[PBEsol+D3(BJ)] ZnO2 [Pa-3]: unit-cell volume = 113.6 Å³, number of formula units Z = 4, volume per atom = 9.469 Å³
[MACE-MPA-0 (machine-learned potential)] orthorhombic K2PdO2 [No. 71]: unit-cell volume = 181.0 Å³, number of formula units Z = 2
[SevenNet-0 (machine-learned potential)] monoclinic Hf5ZrCO2 [No. 8]: unit-cell volume (Z = 2) = 284.5 Å³
[DFT-r2SCAN] Co2FeSi [Fm-3m]: unit-cell volume = 175.7 Å³, number of formula units Z = 4, volume per atom = 10.98 Å³
[PET-MAD-S 1.6+D3(BJ) (machine-learned potential)] Li2HgSiS2Se2 [Fmm2]: unit-cell volume (Z = 4) = 697.4 Å³
[PET-OMat-S (machine-learned potential)] orthorhombic NiSbO2 [No. 20]: unit-cell volume (Z = 4) = 224.9 Å³
[DFT-PBE] orthorhombic In2GaTe3 [No. 71]: unit-cell volume (Z = 2) = 353.9 Å³
[DFT-r2SCAN] La3CP [Cmcm]: unit-cell volume = 496.5 Å³, number of atoms in the cell = 20